[r2SCAN] Mg3Y2Sc [P4/mmm]: volume of the unit cell (6 atoms) = 157.6 Å³
[PET-OMat-S (machine-learned potential)] LaCuBi2 [P4/nmm]: volume of the unit cell = 215.7 Å³, number of formula units Z = 2
[GAM] Ag7In3 [C2/m]: volume of the unit cell = 407.7 Å³, number of atoms in the cell = 20
[PET-OMat-S (machine-learned potential)] YMoB4 [P6/mmm]: volume of the unit cell (6 atoms) = 60.89 Å³, volume per atom = 10.15 Å³
[PET-OMat-S (machine-learned potential)] Ni6Cu5Al [Immm]: volume of the unit cell = 271.4 Å³, number of formula units Z = 2, volume per atom = 11.31 Å³
[PBEsol] body-centered cubic Ti: volume of the unit cell (2 atoms) = 33.16 Å³, volume per atom = 16.58 Å³
[r2SCAN] TiTaC2 [P-3m1]: volume of the unit cell = 127.9 Å³, number of atoms in the cell = 12, volume per atom = 10.66 Å³
[PBE+U] Ca2GaVO6 [Fm-3m]: volume of the unit cell = 451.2 Å³, number of formula units Z = 4
[r2SCAN] Al2TaNbO8 [Immm]: volume of the unit cell = 247.6 Å³, number of atoms in the cell = 24
[PBEsol] NiCuZnAl [F-43m]: volume of the unit cell = 193.3 Å³, number of atoms in the cell = 16
[r2SCAN+D4] Rh2TiTe6 [P-3m1]: volume of the unit cell = 228.9 Å³, number of atoms in the cell = 9
[r2SCAN] AgZn3 [Cmcm]: volume of the unit cell (16 atoms) = 237.9 Å³
[r2SCAN+rVV10] LaIrGe3 [I4mm]: volume of the unit cell = 197.8 Å³, number of formula units Z = 2
[r2SCAN] BiSbSeTe2 [Cm]: volume of the unit cell = 664.3 Å³, number of formula units Z = 4, volume per atom = 33.22 Å³
[MACE-MPA-0 (machine-learned potential)] LaAuInGa2 [Imm2]: volume of the unit cell (Z = 2) = 227.3 Å³
[r2SCAN] V3WAl2C2 [P63/mmc]: volume of the unit cell = 390.4 Å³, number of formula units Z = 4, volume per atom = 12.20 Å³
[HSE06] Co2RhNi3Cd6 [Immm] (remark: doubtful): volume of the unit cell = 382.9 Å³, number of formula units Z = 2
[CHGNet 0.3.0 (machine-learned potential)] CaCu5-type LaCu5: volume of the unit cell (Z = 1) = 94.55 Å³
[PBEsol] Zn2GaSc3O8 [R-3m]: volume of the unit cell (hexagonal axes) = 481.4 Å³, number of atoms in the cell = 42
[r2SCAN+rVV10] ScGaN2 [R-3m]: volume of the unit cell (hexagonal axes) = 124.5 Å³, number of atoms in the cell = 12
[PET-OMat-S (machine-learned potential)] RbK2YI6 [R-3]: volume of the unit cell (hexagonal axes) = 1548 Å³, number of atoms in the cell = 30
[non-SCC DFTB (tight binding)] SiO2 [Ama2]: volume of the unit cell (24 atoms) = 339.5 Å³
[OFR2] WPt2In [P4/mmm]: volume of the unit cell = 65.19 Å³, number of atoms in the cell = 4, volume per atom = 16.30 Å³
[PET-OMat-S (machine-learned potential)] ZrVC2 [P4/mmm]: volume of the unit cell = 44.47 Å³, number of atoms in the cell = 4, volume per atom = 11.12 Å³
[r2SCAN] LaThTaO6 [C2]: volume of the unit cell (Z = 4) = 509.4 Å³, volume per atom = 14.15 Å³
[r2SCAN] Al2InGa [P4/mmm]: volume of the unit cell = 75.57 Å³, number of atoms in the cell = 4
[r2SCAN+rVV10] HgCdTeS [R3m]: volume of the unit cell (hexagonal axes) = 356.9 Å³, number of formula units Z = 3, volume per atom = 29.74 Å³
[BEEF-vdW] In3Ge [I4/mmm]: volume of the unit cell = 209.7 Å³, number of atoms in the cell = 8
[r2SCAN+U] MnTcF6 [P2/c]: volume of the unit cell = 438.4 Å³, number of formula units Z = 4, volume per atom = 13.70 Å³
[PBEsol] Tb16FeP15 [Im-3m]: volume of the unit cell = 1428 Å³, number of formula units Z = 2, volume per atom = 22.31 Å³
[r2SCAN] KSrBi2 [C2/m]: volume of the unit cell = 654.6 Å³, number of formula units Z = 4
[MACE-MPA-0 (machine-learned potential)] V5Cr [Cmmm]: volume of the unit cell = 155.1 Å³, number of formula units Z = 2